We ran r2SCAN meta-GGA on a (11-20) slab of In5N2PAs2 (R3m) (3.9 Å slab) and found that its surface energy per unit area is 0.38 J/m2. We ran r2SCAN meta-GGA on La5In4Al (P4/mmm) and found that its incompressibility is 52 GPa. When ZrCuGa2 (Cmcm) is calculated with r2SCAN meta-GGA (remark: metallic, and in good metals electrons carry most of the heat), the K/G is 2.49, the longitudinal speed of sound is 5.01 km s⁻¹, the vt is 2.56 km s⁻¹, the Debye-averaged speed of sound is 2.87 km s⁻¹, the characteristic Debye temperature Θ is 339 K and the minimum lattice thermal conductivity κ_min is 0.89 W m⁻¹ K⁻¹. We ran r2SCAN meta-GGA on LaAg2BiS4 (P2/m) (remark: has imaginary modes; without LO-TO splitting) and found that its highest phonon wavenumber at q = 0 (without LO–TO splitting) is 273 cm⁻¹. We ran r2SCAN meta-GGA on ScTi2N3 (Immm) and found that its electrical resistivity due to phonon scattering at 300 K in the direction of highest conductivity (r²SCAN plus any spin-orbit coupling correction) is 16.70 μΩ-cm. We ran r2SCAN-L on Ta3Ti2CN4 (P-6m2) and found that its volume is 10.7 Å³/atom. We ran HISS on Rh2Pd7 (Fmmm) (remark: doubtful) and found that its volume is 14.9 Å³/atom. We ran r2SCAN+U+rVV10 on Pb5Mn3Cl16 (Cm) and found that its nearest-neighbour bond length d(Mn–Cl) is 2.52 Å and its nearest-neighbour bond length d(Pb–Cl) is 2.83 Å. We ran r2SCAN+rVV10 shifted to the HSE06 gap on Na3Ca2USe6 (C2/m) and found that its computed energy difference ΔE (absorption onset minus band gap) is 0.36 eV, its energy at which direct absorption first reaches 10 per micrometre is 2.89 eV, its direct optical absorption coefficient α at λ = 589 nm is 0.00 per μm and its η_max of an ideal 0.5 μm thick solar cell (direct transitions only) is 8.0 %. We ran r2SCAN meta-GGA on TiV2C (Cmcm) and found that its Fermi-level density of states is 0.69 per eV per atom. When AgI(100) (F-43m)/AgInTe2(001) (I-42d), fit 2 is calculated with r2SCAN+rVV10, the shortest cross-interface distance d_min is 2.71 Å. We ran r2SCAN meta-GGA on a (110) slab of TiIrZn2 (F-43m) (12.9 Å slab) and found that its mean nearest-neighbor separation is 2.572 Å, its distance between the top and bottom atomic planes of the slab is 11.44 Å and its shortest interatomic distance is 2.493 Å.